Simulation summary

Formula, Space group, Case, Functional, Remark, Result
defect chalcopyrite HgAl2Se4, I-4, "N replacing Se, optimal growth conditions for forming the defect", r²SCAN with HSE06 band edges, further charges may be stable, E_form at the VBM (q = +1) 3.10 eV; E_form at the VBM (q = 0) 2.88 eV; E_form at the VBM (q = -1) 3.78 eV
CaLaAgTe3, P2_1/m, "Li replacing Ca, optimal growth conditions for forming the defect", r²SCAN+rVV10 with HSE06 band edges, further charges may be stable, E_form at the VBM (q = -1) 0.90 eV
CaZnO2, Pna2_1, "Zn antisite on the Ca site, optimal growth conditions for forming the defect", r²SCAN with HSE06 band edges, "Its formation energy is below zero at every Fermi level, so either the crystal takes up this defect in bulk, or a competing phase that would limit it isn't listed", E_form at the VBM (q = 0) -0.28 eV
α-BeCl2, Ibam, "O replacing Cl, optimal growth conditions for forming the defect", r²SCAN+rVV10 with HSE06 band edges, -, E_form at the VBM (q = +1) 1.88 eV; E_form at the VBM (q = 0) 3.21 eV; E_form at the VBM (q = -1) 5.82 eV
1T-ZrS2, -, "Nd replacing Zr, optimal growth conditions for forming the defect", r²SCAN+rVV10 with HSE06 band edges, -, E_form at the VBM (q = +3) 1.45 eV; E_form at the VBM (q = +2) 2.07 eV; E_form at the VBM (q = +1) 2.39 eV; E_form at the VBM (q = -1) 2.47 eV
geikielite (MgTiO3), -, "F replacing O, optimal growth conditions for forming the defect", r²SCAN with HSE06 band edges, further charges may be stable, E_form at the VBM (q = +1) -3.70 eV; E_form at the VBM (q = 0) 0.33 eV
PbB4O7, Pmn2_1, "interstitial B, optimal growth conditions for forming the defect", r²SCAN with HSE06 band edges, further charges may be stable, E_form at the VBM (q = +3) -5.23 eV; E_form at the VBM (q = +2) -1.65 eV; E_form at the VBM (q = +1) 2.61 eV
LiNbCl6, R-3, "W replacing Nb, optimal growth conditions for forming the defect", r²SCAN+rVV10 with HSE06 band edges, "The perfect crystal gains by a distortion that a defect or a carrier set off in another calculation, so it is probably unstable at 0 K, and these numbers are for the undistorted form", E_form at the VBM (q = +1) -2.02 eV; E_form at the VBM (q = 0) 0.07 eV; E_form at the VBM (q = -1) 2.91 eV
KZn4P3, R-3m, "O replacing P, Wyckoff position 6c at (0, 0, 0.27), growth conditions giving the defect its lowest formation energy", r²SCAN with HSE06 band edges, -, E_form at the VBM (q = +1) 1.15 eV; E_form at the VBM (q = -1) 3.18 eV
PbZrO3, Pbam, "Zr vacancy, in the growth that favours it most", r²SCAN with HSE06 band edges, "further charges may be stable; The perfect crystal gains by a distortion that a defect or a carrier set off in another calculation, so it is probably unstable at 0 K, and these numbers are for the undistorted form", E_form at the VBM (q = +4) 3.10 eV; E_form at the VBM (q = +3) 3.72 eV; E_form at the VBM (q = +2) 4.58 eV; E_form at the VBM (q = +1) 5.12 eV; E_form at the VBM (q = 0) 5.43 eV; E_form at the VBM (q = -2) 6.50 eV
Sr3Sc2O6, I4/mmm, "Mg on Sc's site, in the growth that favours it most", r²SCAN with HSE06 band edges, -, E_form at the VBM (q = +1) 0.93 eV; E_form at the VBM (q = -1) 1.66 eV
BaGeTeO6, P-6c2, "K replacing Ba, optimal growth conditions for forming the defect", r²SCAN with HSE06 band edges, -, E_form at the VBM (q = 0) 1.91 eV; E_form at the VBM (q = -1) 3.07 eV
Cu2ZnSnS4, I-42m, "missing S atom, optimal growth conditions for forming the defect", r²SCAN with HSE06 band edges, -, E_form at the VBM (q = 0) 1.18 eV; E_form at the VBM (q = -1) 2.94 eV
Ca2(Se2O5)(SeO3), P-1, "Cl replacing O, 2i site, fractional coordinates 0.25, 0.07, 0.96, growth regime where this defect forms most readily", r²SCAN with HSE06 band edges, -, E_form at the VBM (q = +1) -0.32 eV; E_form at the VBM (q = 0) 2.04 eV; E_form at the VBM (q = -1) 5.04 eV
K2UO4, I4/mmm, "Sr on K's site, in the growth that favours it most", r²SCAN with HSE06 band edges, -, E_form at the VBM (q = +1) -2.43 eV; E_form at the VBM (q = 0) 0.36 eV
pseudowollastonite-type BaGeO3, C2/c, "interstitial Ge, in the growth that favours it most", r²SCAN with HSE06 band edges, further charges may be stable, E_form at the VBM (q = -2) 12.41 eV; E_form at the VBM (q = -3) 17.11 eV; E_form at the VBM (q = -4) 22.77 eV